First-principles data

Compound & Symmetry & Functional & Remark & Result \\
\hline
C8H5BF3IO4 & P-1 & r²SCAN+rVV10 & - & distance to the convex hull 388 meV per atom; cohesive energy E$_c$ 5.03 eV atom⁻¹; D$_{calc}$ 2.41 g/cm³; ΔH$_f$ (incl. SOC) -0.705 eV atom⁻¹ \\
VCl$_3$·6H$_2$O & #14 & r²SCAN+U+rVV10 & - & distance to the convex hull 0.0 meV per atom; D$_{calc}$ 1.92 g/cm³ \\
Zn$_2$Ni$_{11}$O$_{13}$ & #71 & r²SCAN+U & - & distance to the convex hull 18 meV per atom; D$_{calc}$ 6.81 g/cm³ \\
Na$_2$AgPmBr$_6$ & #146 & r²SCAN+rVV10 & 4f levels left out & distance to the convex hull 41 meV per atom; D$_{calc}$ 4.32 g/cm³ \\
Sr$_2$MnNbO$_6$ & #15 & r²SCAN+U & - & distance to the convex hull 0.0 meV per atom; D$_{calc}$ 5.55 g/cm³ \\
La$_2$O$_2$(SeO$_4$) & #15 & r2SCAN & - & distance to the convex hull 0.0 meV per atom; cohesive energy E$_c$ 5.63 eV atom⁻¹; D$_{calc}$ 5.81 g/cm³ \\
RbCr3S3 & P63/m & r2SCAN & - & distance to the convex hull 0.0 meV per atom; cohesive energy E$_c$ 3.86 eV atom⁻¹; D$_{calc}$ 3.64 g/cm³ \\
Na$_2$CoAuO$_4$ & #38 & r²SCAN+U & - & distance to the convex hull 86 meV per atom; D$_{calc}$ 5.47 g/cm³; ΔH$_f$ (incl. SOC) -1.183 eV atom⁻¹ \\
SrY2PdO6 & P21/c & r2SCAN & - & distance to the convex hull 120 meV per atom; cohesive energy E$_c$ 5.76 eV atom⁻¹; D$_{calc}$ 5.68 g/cm³ \\
C$_{10}$H$_{15}$LiO$_2$S & #2 & r²SCAN+rVV10 & - & distance to the convex hull 227 meV per atom; cohesive energy E$_c$ 4.42 eV atom⁻¹; D$_{calc}$ 1.31 g/cm³ \\
monoclinic UAg2LiS4 & P2/m & r2SCAN & - & distance to the convex hull 25 meV per atom; cohesive energy E$_c$ 4.10 eV atom⁻¹; D$_{calc}$ 6.16 g/cm³; ΔH$_f$ (incl. SOC) -1.028 eV atom⁻¹ \\
C10H11ClO2 & P-1 & r²SCAN+rVV10 & - & distance to the convex hull 192 meV per atom; cohesive energy E$_c$ 4.80 eV atom⁻¹; D$_{calc}$ 1.50 g/cm³ \\
CsSrUBr$_6$ & #163 & r²SCAN+U & - & distance to the convex hull 31 meV per atom; D$_{calc}$ 3.79 g/cm³ \\
Ag$_2$VO(P$_2$O$_7$) & #14 & r²SCAN+U & - & distance to the convex hull 0.0 meV per atom; D$_{calc}$ 4.64 g/cm³ \\
Pb$_2$PaBr$_8$ & #12 & r²SCAN+rVV10 & - & distance to the convex hull 77 meV per atom; cohesive energy E$_c$ 3.53 eV atom⁻¹; D$_{calc}$ 5.47 g/cm³; ΔH$_f$ (incl. SOC) -1.217 eV atom⁻¹ \\
KNdS$_2$ & #166 & r²SCAN+rVV10 & 4f levels left out & distance to the convex hull 0.0 meV per atom; D$_{calc}$ 3.74 g/cm³ \\